Calculated properties

r2SCAN+U predicts that Ba<sub>2</sub>CoSbO<sub>6</sub> (I4/mmm) (T = 300 K) has a κ<sub>L</sub> along a of 4.3 W/mK, a lattice thermal conductivity κ<sub>l</sub> in the b direction of 4.3 W/mK and a phonon thermal conductivity parallel to c of 6.8 W/mK.

r2SCAN+U gives SrNiPuO<sub>6</sub> (C2/c) (T = 300 K) a lattice thermal conductivity κ<sub>L</sub> of 4.6 W/mK, a lattice thermal conductivity κ<sub>l</sub> in the absence of isotopic disorder of 4.6 W/mK, a κ<sub>lat</sub> (grain size 100 nm) of 3.2 W/mK, a thermal diffusivity α (lattice only) of 2.0 mm²/s, a ρc_v of 2.31 MJ/(m³ K) and a heat-capacity-weighted anharmonic linewidth (% of frequency) of 1.8.

r2SCAN+U gives BaMnTeO<sub>6</sub> (P312) (T = 600 K) a lattice thermal conductivity κ<sub>L</sub> of 4.0 W/mK, a lattice thermal conductivity κ<sub>l</sub> in the absence of isotopic disorder of 4.0 W/mK, a κ<sub>lat</sub> (grain size 100 nm) of 3.3 W/mK, a thermal diffusivity α (lattice only) of 1.5 mm²/s, a ρc_v of 2.59 MJ/(m³ K) and a heat-capacity-weighted anharmonic linewidth (% of frequency) of 2.0.

DFT-r2SCAN gives La3YSc4O12 (Pm) (at 300 K) a κ<sub>L</sub> along a of 4.2 W/mK, a lattice thermal conductivity κ<sub>l</sub> in the b direction of 4.0 W/mK and a phonon thermal conductivity parallel to c of 3.5 W/mK.

r2SCAN+rVV10 gives K<sub>3</sub>AuSe<sub>2</sub> (R-3c) (T = 300 K) a κ<sub>L</sub> along a of 1.2 W/mK, a lattice thermal conductivity κ<sub>l</sub> in the b direction of 1.2 W/mK and a phonon thermal conductivity parallel to c of 1.5 W/mK.

r2SCAN+rVV10 predicts that Ga2AlTe3 (C2/m) (at 300 K) has a lattice thermal conductivity κ<sub>L</sub> of 5.3 W/mK, a lattice thermal conductivity κ<sub>l</sub> in the absence of isotopic disorder of 5.5 W/mK, a κ<sub>lat</sub> (grain size 100 nm) of 3.0 W/mK, a thermal diffusivity α (lattice only) of 4.2 mm²/s, a ρc_v of 1.27 MJ/(m³ K) and a heat-capacity-weighted anharmonic linewidth (% of frequency) of 0.87.

DFT-r2SCAN gives ZrAsO<sub>4</sub> (Cm) (T = 600 K) a κ<sub>L</sub> along a of 2.5 W/mK, a lattice thermal conductivity κ<sub>l</sub> in the b direction of 3.1 W/mK and a phonon thermal conductivity parallel to c of 1.7 W/mK.

r2SCAN+U gives LiFePO4 (Cmcm) (at 600 K) a κ<sub>L</sub> along a of 3.3 W/mK, a lattice thermal conductivity κ<sub>l</sub> in the b direction of 3.5 W/mK and a phonon thermal conductivity parallel to c of 3.5 W/mK.